* CdCu2S2 (P-3m1): r2SCAN+rVV10 magnetic moment 0.00 μB/formula unit
* Tm6ZnSb2 (P-62m): DFT (PBEsol) (remark: 4f moments left out; the magnetic order is undecided) total magnetic moment per formula unit 1.69 μB
* TbGa3 (P63/mmc): r2SCAN meta-GGA (remark: 4f moments left out) total spin moment 0.00 μB per formula unit
* La2O12W3 (C222): r2SCAN0 total spin moment 0.00 μB per formula unit
* Fe2MnNi4Pt (P4/mmm): r2SCAN meta-GGA (remark: another spin order may be lower) net magnetic moment per f.u. 13.50 Bohr magnetons
* FeMn3Ti2 (P63/mmc): r2SCAN meta-GGA total spin moment 0.00 μB per formula unit
* Al7Ge13Si4Te8 (P3m1): optB86b-vdW (remark: the magnetic order is undecided) net magnetic moment 0.89 μB per formula unit
* CoGdSi2 (Cmcm): r2SCAN meta-GGA net magnetic moment 0.00 μB/formula unit
* TaV2MoSe6 (R3): MS2 (remark: doubtful; another spin order may be lower) total spin moment per formula unit 3.02 μB
* Cd2Hg2Se5Zn (I-4m2): HSEsol magnetic moment 0.00 μB/formula unit
* AlMnNi (P63/mmc): DFT-LDA net magnetic moment 3.13 μB/formula unit
* Mn2TiSe4 (Cm): r2SCAN+rVV10 (remark: other calculations of this phase find no net moment) magnetic moment 9.99 μB per formula unit
* CuPdO2 (Pmna): DFT (PBE) net magnetic moment per f.u. 0.00 Bohr magnetons
* Bi4K5S8Se2Tl (R-3m): r2SCAN+rVV10 magnetic moment 0.00 μB/formula unit
* Ba2Cu3LuO6 (P4/mmm): r2SCAN+U magnetic moment 0.00 μB/formula unit
* H2Sn3Ti7 (Cmmm): r2SCAN meta-GGA (remark: the magnetic order is undecided) magnetic moment 0.00 μB per formula unit